DFT results

Electron carriers in orthorhombic distrontium silicide was studied in r2SCAN + SOC (remark: The undoped crystal's own electrons and holes change the coefficient by 10 μV/K or more up to 10¹⁹ per cm³ at 900 K, and the second set's often at heavier doping and lower temperature too. Those values hang on the gap, and on giving electrons and holes the same relaxation time. r2SCAN usually makes a gap too narrow), where its Seebeck coefficient at 300 K and a carrier concentration of 1e+18 cm⁻³ equals -351 μV K⁻¹, its Seebeck coefficient at 300 K and a carrier concentration of 1e+19 cm⁻³ equals -168 μV K⁻¹ and its Seebeck coefficient at 300 K and a carrier concentration of 1e+20 cm⁻³ equals -50 μV K⁻¹. Electron carriers in CaTi$_2$O$_5$ (calcium titanium oxide) (Pbam, No. 55) was studied in r2SCAN + SOC, where its Seebeck coefficient at 300 K and a carrier concentration of 1e+18 cm⁻³ equals -684 μV K⁻¹, its Seebeck coefficient at 300 K and a carrier concentration of 1e+19 cm⁻³ equals -486 μV K⁻¹, its Seebeck coefficient at 300 K and a carrier concentration of 1e+20 cm⁻³ equals -294 μV K⁻¹ and its Seebeck coefficient at 300 K and a carrier concentration of 1e+21 cm⁻³ equals -124 μV K⁻¹. Within HSE06 + SOC, hole transport in hexagonal sodium bismuthide (P6$_3$/mmc, No. 194) is found to have a Seebeck coefficient at 300 K and a carrier concentration of 1e+20 cm⁻³ of 81 μV K⁻¹ and a Seebeck coefficient at 300 K and a carrier concentration of 1e+21 cm⁻³ of 36 μV K⁻¹. Electron carriers in ZnTaO$_3$F (P$\bar{1}$, No. 2) was studied in HSE06 + SOC, where its Seebeck coefficient at 300 K and a carrier concentration of 1e+18 cm⁻³ equals -636 μV K⁻¹, its Seebeck coefficient at 300 K and a carrier concentration of 1e+19 cm⁻³ equals -439 μV K⁻¹, its Seebeck coefficient at 300 K and a carrier concentration of 1e+20 cm⁻³ equals -246 μV K⁻¹ and its Seebeck coefficient at 300 K and a carrier concentration of 1e+21 cm⁻³ equals -80 μV K⁻¹. Electron carriers in SrBiCuOSe$_2$ (P2$_1$/m, No. 11) was studied in r2SCAN + SOC (remark: The undoped crystal's own electrons and holes change the coefficient by 10 μV/K or more up to 10¹⁹ per cm³ at 900 K, and the second set's often at heavier doping and lower temperature too. Those values hang on the gap, and on giving electrons and holes the same relaxation time. r2SCAN usually makes a gap too narrow. HSE06 gives these bands a gap of 1.40 eV), where its Seebeck coefficient at 300 K and a carrier concentration of 1e+18 cm⁻³ equals -541 μV K⁻¹, its Seebeck coefficient at 300 K and a carrier concentration of 1e+19 cm⁻³ equals -343 μV K⁻¹, its Seebeck coefficient at 300 K and a carrier concentration of 1e+20 cm⁻³ equals -148 μV K⁻¹ and its Seebeck coefficient at 300 K and a carrier concentration of 1e+21 cm⁻³ equals -9 μV K⁻¹. Electron carriers in Hf$_2$TlC MAX phase was studied in HSE06 + SOC, where its Seebeck coefficient at 300 K and a carrier concentration of 1e+18 cm⁻³ equals 1 μV K⁻¹, its Seebeck coefficient at 300 K and a carrier concentration of 1e+19 cm⁻³ equals 1 μV K⁻¹ and its Seebeck coefficient at 300 K and a carrier concentration of 1e+21 cm⁻³ equals -1 μV K⁻¹.